Computed values

CuNbBr6 in R-3 was studied in r2SCAN+D4, harmonic, where its edge wavenumber ratio ν_high/ν_low for the first gap in the r2SCAN lattice vibration spectrum (1 in the absence of a gap) equals 1.09, its zero-point energy (r2SCAN) equals 21.3 meV atom⁻¹ and its vibrational entropy S_vib at 298 K (r2SCAN) equals 351.2 J/(mol K).
Cu2OF2 in C2/c was studied in harmonic phonons (r2SCAN, with PBEsol's Born charges), where its edge wavenumber ratio ν_high/ν_low for the first gap in the r2SCAN lattice vibration spectrum (1 in the absence of a gap) equals 1, its zero-point energy (r2SCAN) equals 54.7 meV atom⁻¹, its vibrational entropy S_vib at 298 K (r2SCAN) equals 114.5 J/(mol K) and its harmonic phonon specific heat Cph at 298 K using the r2SCAN functional equals 103.0 J/(mol K).
orthorhombic Ba2B6O11 in Fdd2 was studied in r2SCAN, harmonic, where its edge wavenumber ratio ν_high/ν_low for the first gap in the r2SCAN lattice vibration spectrum (1 in the absence of a gap) equals 1.03, its zero-point energy (r2SCAN) equals 112.9 meV atom⁻¹ and its vibrational entropy S_vib at 298 K (r2SCAN) equals 258 J/(mol K).
monoclinic GeOsSe in P21/c (element: Ge) was studied in r2SCAN+rVV10, harmonic, where its edge wavenumber ratio ν_high/ν_low for the first gap in the r2SCAN lattice vibration spectrum (1 in the absence of a gap) equals 1, its zero-point energy (r2SCAN) equals 35.3 meV atom⁻¹, its vibrational entropy S_vib at 298 K (r2SCAN) equals 89.1 J/(mol K), its centroid of the Ge-projected phonon DOS calculated with r2SCAN equals 205 cm⁻¹, its average force constant of the Ge atoms from the r2SCAN meta-GGA equals 198 N/m and its r2SCAN rms vibrational amplitude of Ge per Cartesian direction at 0 K equals 0.0361 Å.
tetragonal FrRb2GeF7 in P4/mbm (element: Rb) was studied in r2SCAN, harmonic, where its edge wavenumber ratio ν_high/ν_low for the first gap in the r2SCAN lattice vibration spectrum (1 in the absence of a gap) equals 1.1, its zero-point energy (r2SCAN) equals 42.3 meV atom⁻¹, its vibrational entropy S_vib at 298 K (r2SCAN) equals 372 J/(mol K), its centroid of the Rb-projected phonon DOS calculated with r2SCAN equals 77 cm⁻¹, its average force constant of the Rb atoms from the r2SCAN meta-GGA equals 34 N/m and its r2SCAN rms vibrational amplitude of Rb per Cartesian direction at 0 K equals 0.0536 Å.
Within r2SCAN, harmonic, orthorhombic LaTaON2 (lanthanum tantalum oxynitride) in Pmc21 is found to have an edge wavenumber ratio ν_high/ν_low for the first gap in the r2SCAN lattice vibration spectrum (1 in the absence of a gap) of 1, a zero-point energy (r2SCAN) of 60.7 meV atom⁻¹ and a vibrational entropy S_vib at 298 K (r2SCAN) of 115.5 J/(mol K).
Within r2SCAN, harmonic, monoclinic BeSiAsP in Cc is found to have an edge wavenumber ratio ν_high/ν_low for the first gap in the r2SCAN lattice vibration spectrum (1 in the absence of a gap) of 1.19, a zero-point energy (r2SCAN) of 63.6 meV atom⁻¹ and a vibrational entropy S_vib at 298 K (r2SCAN) of 76.8 J/(mol K).
Within r2SCAN, harmonic, rhombohedral ZnSnF6 (zinc hexafluorostannate) in R-3 is found to have an edge wavenumber ratio ν_high/ν_low for the first gap in the r2SCAN lattice vibration spectrum (1 in the absence of a gap) of 1.3, a zero-point energy (r2SCAN) of 52.1 meV atom⁻¹ and a vibrational entropy S_vib at 298 K (r2SCAN) of 198.4 J/(mol K).
tetragonal Cs3Sn2I2Br5 in I4/mmm (element: Cs) was studied in r2SCAN+rVV10, harmonic, where its edge wavenumber ratio ν_high/ν_low for the first gap in the r2SCAN lattice vibration spectrum (1 in the absence of a gap) equals 1, its zero-point energy (r2SCAN) equals 11.5 meV atom⁻¹, its vibrational entropy S_vib at 298 K (r2SCAN) equals 710 J/(mol K), its harmonic phonon specific heat Cph at 298 K using the r2SCAN functional equals 296 J/(mol K) and its centroid of the Cs-projected phonon DOS calculated with r2SCAN equals 40 cm⁻¹.
Within r2SCAN+rVV10, harmonic, monoclinic Ti2O3(C2O4) in C2/m is found to have an edge wavenumber ratio ν_high/ν_low for the first gap in the r2SCAN lattice vibration spectrum (1 in the absence of a gap) of 1.34, a zero-point energy (r2SCAN) of 101.3 meV atom⁻¹ and a vibrational entropy S_vib at 298 K (r2SCAN) of 169 J/(mol K).
rhombohedral Ba2PdTe in R-3m was studied in r2SCAN+rVV10, harmonic, where its edge wavenumber ratio ν_high/ν_low for the first gap in the r2SCAN lattice vibration spectrum (1 in the absence of a gap) equals 1, its zero-point energy (r2SCAN) equals 13.8 meV atom⁻¹ and its vibrational entropy S_vib at 298 K (r2SCAN) equals 209.6 J/(mol K).
hexagonal KAgS in P63/mmc (element: K) was studied in r2SCAN, harmonic, where its edge wavenumber ratio ν_high/ν_low for the first gap in the r2SCAN lattice vibration spectrum (1 in the absence of a gap) equals 1.04, its zero-point energy (r2SCAN) equals 24.5 meV atom⁻¹, its vibrational entropy S_vib at 298 K (r2SCAN) equals 121.8 J/(mol K), its centroid of the K-projected phonon DOS calculated with r2SCAN equals 116 cm⁻¹, its average force constant of the K atoms from the r2SCAN meta-GGA equals 33 N/m and its r2SCAN rms vibrational amplitude of K per Cartesian direction at 0 K equals 0.0635 Å.
Within r2SCAN, harmonic, trigonal BaHgSbH in P3m1 (element: Ba) is found to have an edge wavenumber ratio ν_high/ν_low for the first gap in the r2SCAN lattice vibration spectrum (1 in the absence of a gap) of 1.15, a zero-point energy (r2SCAN) of 47.8 meV atom⁻¹, a vibrational entropy S_vib at 298 K (r2SCAN) of 156.8 J/(mol K), a centroid of the Ba-projected phonon DOS calculated with r2SCAN of 76 cm⁻¹, an average force constant of the Ba atoms from the r2SCAN meta-GGA of 53 N/m and a r2SCAN rms vibrational amplitude of Ba per Cartesian direction at 0 K of 0.0429 Å.
LaRh6Si4 in P-6m2 was studied in r2SCAN, harmonic, where its edge wavenumber ratio ν_high/ν_low for the first gap in the r2SCAN lattice vibration spectrum (1 in the absence of a gap) equals 1.08, its zero-point energy (r2SCAN) equals 40.7 meV atom⁻¹ and its vibrational entropy S_vib at 298 K (r2SCAN) equals 300 J/(mol K).
tetragonal Hf17Pd17Sn16H4 in I-4 (element: Sn) was studied in r2SCAN, harmonic, where its edge wavenumber ratio ν_high/ν_low for the first gap in the r2SCAN lattice vibration spectrum (1 in the absence of a gap) equals 1.14, its zero-point energy (r2SCAN) equals 35.7 meV atom⁻¹, its vibrational entropy S_vib at 298 K (r2SCAN) equals 1890 J/(mol K), its centroid of the Sn-projected phonon DOS calculated with r2SCAN equals 144 cm⁻¹ and its average force constant of the Sn atoms from the r2SCAN meta-GGA equals 159 N/m.
Within r2SCAN+rVV10, harmonic, tetragonal Li7AsSe2 in I4/mmm is found to have an edge wavenumber ratio ν_high/ν_low for the first gap in the r2SCAN lattice vibration spectrum (1 in the absence of a gap) of 1, a zero-point energy (r2SCAN) of 48.2 meV atom⁻¹, a vibrational entropy S_vib at 298 K (r2SCAN) of 248 J/(mol K) and a harmonic phonon specific heat Cph at 298 K using the r2SCAN functional of 215 J/(mol K).